evGW0 from r2SCAN predicts that Ga2H3P3O9 (space group P63/m, No. 176) has a lowest direct quasiparticle bandgap at the evGW₀ level of 9.59 eV.

evGW0 from r2SCAN gives BeZn5Se4Br4 (space group P-42m, No. 111) a lowest direct quasiparticle bandgap at the evGW₀ level of 4.42 eV.

evGW0 from r2SCAN gives perovskite ScYO3 a lowest direct quasiparticle bandgap at the evGW₀ level of 7.56 eV.